With r2SCAN with HSE06 band edges, we obtain for interstitial O in Li8Ta2O9 [P-1] (in the growth that favours it most) a ΔEf(q = +1) with the Fermi energy at the VBM of 1.05 eV, a ΔEf(q = 0) with the Fermi energy at the VBM of 2.50 eV, a ΔEf(q = -1) with the Fermi energy at the VBM of 4.07 eV and a ΔEf(q = -2) with the Fermi energy at the VBM of 6.63 eV.
Calculations on amorphous Zr90La10 oxide with r2SCAN+rVV10 (remark: a learned potential made the glass) yield a mass per unit volume of 5.65 g cm⁻³.
With r2SCAN with HSE06 band edges, we obtain for O at the P position (O_P) in monoclinic Zn2Si2AsP3 [C2] (Wyckoff position 4c at (0.25, 0.76, 0.27)) a 300 K emission peak width (FWHM) for capture of a VBM hole by the -1 charge state of 0.45 eV.
With r2SCAN, we obtain for orthorhombic Mg2(PO4)Cl [Pna2_1] (remark: signs depend on the cell's orientation) a SHG coefficient d32 of 0.25 pm/V, a SHG coefficient d31 of -0.16 pm/V and a SHG coefficient d33 of -0.02 pm/V.
Calculations on tetragonal Ti5Os4Be [P4/mmm] with r2SCAN yield a DOS at the Fermi level (SOC included) of 0.12 per eV per atom and a cohesive energy with SOC of 6.50 eV per atom.
Calculations on monoclinic Cr4OF11 [P2] with r2SCAN+U shifted to the HSE06 gap yield a theoretical offset of the absorption onset above the band gap of 0.46 eV, a threshold energy for direct absorption of 10 per micrometer of 3.10 eV, a direct absorption coefficient at 589 nm of 0.00 per μm and an ideal solar cell efficiency for a 0.5 μm thick absorber with direct absorption only of 4.4 %.
With r2SCAN, we obtain for CoRh4ZnGa2 [P4/mmm] a 4s-projected electron count per Ga site in the occupied bands of 1.2, a barycentre of the filled part of the Ga 4s band referenced to the Fermi energy of -7.46 eV, a 4p-projected electron count per Ga site in the occupied bands of 2.3 and a barycentre of the filled part of the Ga 4p band referenced to the Fermi energy of -4.05 eV.
Calculations on rhombohedral LiSn2SeS3 [R-3m] with r2SCAN yield an unscreened Drude plasma energy of 2.50 eV, a lowest bare plasma energy over all polarisations of 2.40 eV, an energy of the lowest-lying plasmon of 1.04 eV, an interband transition threshold of 0.45 eV, a spectral width of the transmission window above the plasmon of 1.38 eV and a solar absorptance αs (opaque) of 76 %.
With r2SCAN, we obtain for CuNb3Se6 [P63/mcm] a modulus of rigidity of 37.0 GPa, a Young's modulus (Y) of 94.3 GPa, a Poisson's ratio σ of 0.28, a theoretical density of 6.62 g cm⁻³, a bulk modulus under hydrostatic loading of 66.5 GPa and a universal anisotropy factor AU of 0.88.
With AMSET without the carriers' screening of phonons (r2SCAN's bands fitted to HSE06's, with spin-orbit coupling), we obtain for orthorhombic Hg2As3P [P2_12_12_1] (temperature: 600, bands: hse06, carriers: holes, doping: 19) a Seebeck coefficient calculated with AMSET at 600 K and a hole concentration of 10¹⁹ cm⁻³ of 377 μV/K, a maximum p-type power factor at 600 K from AMSET of 12.8 μW/(cm K²), a maximum p-type power factor along the best axis at 600 K from AMSET of 18.6 μW/(cm K²), a p-type power factor anisotropy at 600 K (AMSET, best-axis peak over worst-axis value at the same doping) of 2.0 and a figure of merit zT at 600 K and optimal hole doping, using an assumed value of κl of 0.64.
With r2SCAN, we obtain for PdPt2Ga2 [R-3m] a volume-normalised absorption cross-section of a small spherical particle in water over 400–700 nm of 21 μm²/μm³ and a volume-normalised absorption cross-section of a small spherical particle in water over 700–1350 nm of 4.8 μm²/μm³.
Calculations on orthorhombic PdSe2 (palladium diselenide) [Cmce] with r2SCAN+rVV10 yield a spectral extent of optical hyperbolicity of 0.00 eV and an average interband ε₂ between 800 and 2500 nm of 30.
With r2SCAN+rVV10, we obtain for triclinic C10H9CdNO8 [P-1] a C45 of 2.6 GPa, a C46 of -1.8 GPa and a C56 of -0.6 GPa.
Calculations on orthorhombic BaAu5Ga2 [Immm] with r2SCAN yield an absorptive part of the interband relative permittivity at 0.5 eV of 51, an absorptive part of the interband relative permittivity at 0.75 eV of 47, an absorptive part of the interband relative permittivity at 1 eV of 34, an absorptive part of the interband relative permittivity at 1.25 eV of 30, an absorptive part of the interband relative permittivity at 1.5 eV of 24 and an absorptive part of the interband relative permittivity at 2 eV of 20.
Calculations on K4Eu2UGe4O16 [P-1] with r2SCAN yield a Ge–O nearest-neighbor distance of 1.73 Å, a U–O nearest-neighbor distance of 1.87 Å, a Eu–O nearest-neighbor distance of 2.25 Å and a K–O nearest-neighbor distance of 2.74 Å.
Calculations on ZnPd2PtO6 [Cmmm] with r2SCAN+SOC (remark: The undoped crystal's own electrons and holes change the coefficient by 10 μV/K or more up to 10²⁰ per cm³ at 300 K, up to 10²¹ at 600 K and up to 10²¹ at 900 K, and the second set's often at heavier doping and lower temperature too. Those values hang on the overlap, and on giving electrons and holes the same relaxation time. r2SCAN can close a real gap) yield an intrinsic σ/τ at room temperature of 4.3 ×10¹⁸ per Ω m s, an intrinsic σ/τ at 600 K of 13 ×10¹⁸ per Ω m s and an intrinsic σ/τ at 900 K of 24 ×10¹⁸ per Ω m s.
With r2SCAN, we obtain for the 193Ir Mössbauer spectrum of Fe3RhIr2 [Cmmm] an isomeric shift of iridium referred to Ir metal of 0.20 mm/s.
With r2SCAN, we obtain for tetragonal Ti2MnFeIr2Al2 [P-4m2] a titanium electric field gradient (Vzz) of -0.84 ×10²¹ V/m², a titanium electric field gradient (EFG) asymmetry parameter of 0.49, an absolute value of eQV_zz/h at the titanium nucleus of 5.03 MHz, a highest-frequency Ti NQR line of 1.05 MHz and a manganese electric field gradient (EFG) asymmetry parameter of 0.00.
Calculations on hexagonal FrLuO2 [P6_3/mmc] with HSE06 yield a ΔEf of -2.56 eV per atom.
Calculations on Pb substituting for Mg in Sr2MgAg [Fm-3m] (1 in 8) with r2SCAN yield a ΔE_sub of -1.89 eV.
Calculations on the Ca-La pair (Ca_Hf–La_Hf) in baddeleyite-type hafnium(IV) oxide with HSE06 yield a metastable (2-/3-) defect level above the top of the valence band of 1.51 eV and a metastable (2-/3-) defect level below the bottom of the conduction band of 4.18 eV.
Calculations on BiGaSe3 [P21/m] with r2SCAN+rVV10 yield a pressure coefficient of the band gap dE_g/dP of -70.8 meV/GPa, a theoretical volumetric deformation potential of the energy gap of 1.69 eV, a theoretical volume deformation potential of the minimum direct band gap of -0.97 eV and a bulk modulus under hydrostatic loading of 23.9 GPa.
With r2SCAN+rVV10, we obtain for the (0001) surface of Pb3Bi2Te2Se4 [R-3m] a valence band maximum below the vacuum level of 5.45 eV.
Calculations on tetragonal MnInWO6 [P4_2nm] with r2SCAN+U yield an absolute value of eQV_zz/h at the indium nucleus of 50.5 MHz, a highest-frequency In NQR line of 8.09 MHz, a tungsten electric field gradient (Vzz) of -19.1 ×10²¹ V/m² and a tungsten electric field gradient (EFG) asymmetry parameter of 0.48.
In experiments on undoped HfSiO4 (amorphous), the band gap is 6.0 eV. Calculations on V substituting for Hf in HfSiO4 [I41/amd] (25% V) with HISS yield a theoretical widest band gap in the vicinity of the Fermi level of 4.256 eV, a theoretical electronic gap between occupied and empty levels of 4.256 eV, a net spin magnetization integrated over the cell of 1 μB and a highest spin moment of any atom of 0.968 μB.
Calculations on trigonal Sr2CuZnO2Se2 [P3m1] (evaluated at temperature T = 300 K) with r2SCAN yield a cutoff frequency for 50% of the phonon heat transport in 100 nm grains of 66 1/cm and a cutoff frequency for 90% of the phonon heat transport in 100 nm grains of 134 1/cm.
Calculations on triclinic Bi2Cu5B4O14 [P-1] with r2SCAN+U yield an opposite-spin valence band edge below the VBM of 0.02 eV and a CBM offset between the two spin channels of 0.10 eV.
Calculations on In2PbCl6 [R3] with PET-MAD-S 1.6 (machine-learned potential) yield a ΔEf of -1.30 eV per atom.
With r2SCAN, we obtain for orthorhombic La2Hf2O7 (LHO) [Cmc2_1] (remark: signs depend on the cell's orientation) an electronic contribution to the Pockels coefficient r13 of 0.07 pm/V, an electronic contribution to the Pockels coefficient r23 of 0.10 pm/V, an electronic contribution to the Pockels coefficient r33 of -0.21 pm/V, an electronic contribution to the Pockels coefficient r42 of 0.10 pm/V and an electronic contribution to the Pockels coefficient r51 of 0.07 pm/V.
Calculations on Zr4PSe5 [C2/m] with r2SCAN yield a C46 of -8.8 GPa.
Calculations on rhombohedral Ti3W(PO4)6 [R3] with r2SCAN yield an averaged Ti self-IFC of 390 N/m, an averaged W self-IFC of 787 N/m, an averaged P self-IFC of 976 N/m and an averaged O self-IFC of 362 N/m.
Calculations on Rb2PbTh2Te6 [C2/m] with r2SCAN+rVV10 yield a rubidium electric field gradient (Vzz) of -2.40 ×10²¹ V/m², a rubidium electric field gradient (EFG) asymmetry parameter of 0.36, an absolute value of eQV_zz/h at the rubidium nucleus of 7.75 MHz, a highest-frequency Rb NQR line of 3.96 MHz, a lead electric field gradient (Vzz) of -4.81 ×10²¹ V/m² and a lead electric field gradient (EFG) asymmetry parameter of 0.36.